DFT-r2SCAN run on AgBiS2 (P3121) finished: total spin moment per formula unit = 0.00 μB
r2SCAN+rVV10 run on IrCa₄N₃ (P2₁/m) finished: total spin moment per formula unit = 0.00 μB